Simulation summary

Sr2ZrO4 (space group Pbam) | r2SCAN meta-GGA | field gradient Vzz (Sr) -8.17 ×10²¹ V/m² | field gradient's asymmetry (Sr) 0.19 | quadrupole coupling size (Sr) 60.2 MHz | highest NQR line (Sr) 10.0 MHz | field gradient Vzz (Zr) 12.9 ×10²¹ V/m² | field gradient's asymmetry (Zr) 0.97
LiCrAl6 (space group P4/mmm) | r2SCAN meta-GGA | width of hyperbolic range 0.00 eV | mean interband ε2 from 800 to 2500 nm 53
MgAg2In (space group P63/mmc) | r2SCAN meta-GGA | volume 19.7 Å³/atom
Be2PN3 (space group Cmc21), C on N's site, site 4a at 0 0.35 0.86, in the growth that favours it most | r2SCAN with HSE06 band edges | formation energy with Fermi level in mid gap 0.87 eV
MgCd5S4Te2 (space group P3m1), neutral vacant tellurium site (VTe) (next to 1 Cd and 3 Mg), 36-atom cell | M06-SX | computed widest gap near the Fermi level 0.557 eV | computed gap between filled and empty levels 0.557 eV
TiRh5Ga2 (space group I4/mmm) | r2SCAN meta-GGA | mean interband ε2 from 800 to 2500 nm 50
ThS2Cl2 (space group C2/m) | r2SCAN+rVV10 | layer electron affinity 3.77 eV | layer thickness between outermost nuclei 4.15 Å | layer spacing in the crystal 6.21 Å | shortest contact between layers 3.42 Å
CaPd5Sb3 (space group Cmcm) | r2SCAN meta-GGA | field gradient Vzz (Ca) 1.10 ×10²¹ V/m² | field gradient's asymmetry (Ca) 0.29 | quadrupole coupling size (Ca) 1.09 MHz | highest NQR line (Ca) 0.231 MHz
Sc4BiSe3 (space group I4/mmm) | AM05 | volume 21.6 Å³/atom
orthorhombic BiSbSe3 (space group Pnma) | r2SCAN+rVV10 | hole mass (along c) 0.88 m_e | hole mass (along b) 1.4 m_e | hole mass (along a) 2.8 m_e
Ti12PtIn3 (space group P4/mmm) | r2SCAN meta-GGA | net spin moment (with spin-orbit coupling) 16.51 μB per formula unit
Yb2ScSbO6 (space group P21/c) | r2SCAN meta-GGA | plasma frequency 0.63 eV | rms Fermi velocity 0.84 ×10⁵ m/s | resistivity times mean free path 196 ×10⁻¹⁶ Ω m² | lowest plasma frequency 0.54 eV | highest plasma frequency 0.71 eV | resistivity times mean free path along best axis 161 ×10⁻¹⁶ Ω m²
V5As4 (space group I4/m) | a learned potential, on slabs that it relaxed and DFT didn't | mean surface energy of the equilibrium shape, from slabs that a learned potential relaxed and DFT didn't 1.42 J/m² | share of the equilibrium shape on its main form of face, from slabs that a learned potential relaxed and DFT didn't 60 % | flatness of the equilibrium shape, from slabs that a learned potential relaxed and DFT didn't 1 | elongation of the equilibrium shape, from slabs that a learned potential relaxed and DFT didn't 1.63 | sphericity of the equilibrium shape, from slabs that a learned potential relaxed and DFT didn't 0.87
NaPb (space group I41/acd) | r2SCAN meta-GGA | bulk over shear modulus 1.63 | longitudinal sound speed 2.31 km/s | transverse sound speed 1.34 km/s | mean sound speed 1.49 km/s | Debye temperature 140 K | minimum lattice thermal conductivity 0.28 W/(m K)
Ca3Co2Ga7 (space group Cmmm) | r2SCAN meta-GGA | volume 19.1 Å³/atom
MnP2S8 (space group P-1) | HSE06 hybrid DFT | computed layer band gap 1.01 eV